Computed values

| formula | space group | method | result |
|---|---|---|---|
| potassium yttrium niobium oxide (KY2NbO6) | C2/m | r²SCAN | volume of the conventional unit cell (Z = 4) 557.3 Å³; volume per atom 13.93 Å³ |
| Rh2CoAl intermetallic | P3m1 | r²SCAN | cell volume (4 atoms) 52.10 Å³; volume per atom 13.02 Å³ |
| BaSr2Ga4O9 | R32 | MACE-MPA-0+D3(BJ) (machine-learned potential) | volume of the conventional unit cell (hexagonal axes) 600.2 Å³; number of atoms in the cell 48; volume per atom 12.50 Å³ |
| tetragonal PtS | - | r²SCAN | unit cell volume (Z = 2) 74.67 Å³ |